{"formula": "trigonal In2UO6(01-11) surface", "sg": "P321", "xc": "r2SCAN meta-GGA", "remark": "may be polar", "surface energy [J/m²]": 0.99}
{"formula": "tetragonal Sc2TiNbGe2", "sg": "P-4m2", "xc": "r2SCAN meta-GGA", "fractional change in magnetic moment per fractional change in volume": -1.60, "bulk modulus under hydrostatic loading [GPa]": 112}
{"formula": "tetragonal Hf2PdCu", "sg": "P4/mmm", "xc": "r2SCAN meta-GGA", "EFG tensor eigenvalue V_zz for Hf [×10²¹ V/m²]": 0.45, "Hf quadrupolar asymmetry parameter η_Q": 0.00, "modulus of the hafnium nuclear quadrupole coupling e²Qq/h [MHz]": 36.9, "maximum hafnium nuclear quadrupole resonance (NQR) frequency [MHz]": 7.91, "EFG tensor eigenvalue V_zz for Pd [×10²¹ V/m²]": -4.54, "Pd quadrupolar asymmetry parameter η_Q": 0.00}
{"formula": "cubic In3GaBi4", "sg": "P-43m", "xc": "r2SCAN+rVV10", "heat of formation [eV per atom]": 0.06}
{"formula": "tetragonal MnNi5Zn2", "sg": "I4/mmm", "xc": "r2SCAN meta-GGA", "EFG tensor eigenvalue V_zz for Mn [×10²¹ V/m²]": -0.59, "Mn quadrupolar asymmetry parameter η_Q": 0.00, "modulus of the manganese nuclear quadrupole coupling e²Qq/h [MHz]": 4.69, "maximum manganese nuclear quadrupole resonance (NQR) frequency [MHz]": 1.41, "EFG tensor eigenvalue V_zz for Zn [×10²¹ V/m²]": -1.31, "Zn quadrupolar asymmetry parameter η_Q": 0.00}
{"formula": "orthorhombic BaAgPuS3", "sg": "Cmcm", "xc": "r2SCAN+rVV10", "m(Pu) [Bohr magnetons]": 4.75}
{"formula": "monoclinic Sc6SnGe2Te3", "sg": "C2/m", "case": "119Sn Mössbauer resonance", "xc": "r2SCAN meta-GGA", "Sn isomer shift relative to CaSnO3 or SnO2 [mm/s]": 1.96, "Sn quadrupole splitting [mm/s]": -0.31, "EFG tensor eigenvalue V_zz for Sn [×10²¹ V/m²]": 3.42, "Sn quadrupolar asymmetry parameter η_Q": 0.77}
{"formula": "orthorhombic CdHgS2", "sg": "Pmc21", "xc": "Stillinger-Weber (force field)", "mean atomic volume [A^3/atom]": 25.0}